First-principles data

AM05 gives orthorhombic tridymite (SiO2) (#20) a mean electronic dielectric constant ε_∞ of 2.201 and an orientationally averaged refractive index in the long-wavelength limit of 1.484. Measurements on SiO2 (amorphous) find a refractive index of 1.45 (infrared). Measurements on SiO2 (phase not stated) find an electronic permittivity of 2.37.
an optimally tuned hybrid with spin-orbit coupling gives Ag2ZnSnS4 (#7) a calculated electronic band gap of 2.07 eV.
r2SCAN+rVV10 predicts that CrPSe3S (#12) (evaluated at temperature T = 300 K) has a v_median of heat carriers along the axis of largest κ of 1.9 km s⁻¹ and a τ_median of heat carriers along the axis of largest κ of 26 ps.
r2SCAN+rVV10 gives AuSb2 (P-3m1) a L* (CIELAB colour) of 95, a CIELAB a* of 0.00, a b* of 1 and a CIELAB chroma C* of 1.
MACE-MPA-0 (machine-learned potential) predicts that Sn4Ge (#87) has a volume per atom of 25.8 Å³/atom.
r2SCAN+rVV10 with HSE06 band edges predicts that a F_Se center in Te2Se (#186) (remark: further charges may be stable) has an ε(+/-) − E_v of 0.77 eV and an E_c − ε(+/-) of 0.03 eV.
r2SCAN+rVV10 gives RbNaIn2Br8 (#119) an electron DOS mass m_de of 0.43 mₑ, a CB effective density of states at room temperature of 7e+18 cm⁻³, a spacing of the two lowest CBs of 0.96 eV, a hole effective mass of 5.1 mₑ, a density of states effective mass of holes of 13 mₑ and a 300 K effective density of valence-band states N_V of 1.2e+21 cm⁻³.
r2SCAN+rVV10 gives amorphous zinc hafnium oxide (Zn0.75Hf0.25O1.25) (remark: a learned potential made the glass) a minimum thermal conductivity at room temperature (Cahill-Pohl model) of 0.91 W/m·K, a Cahill-Pohl minimum thermal conductivity at high temperature of 1.0 W/m·K, a longitudinal sound velocity v_l of 4.83 km s⁻¹ and a shear sound velocity of 2.39 km s⁻¹.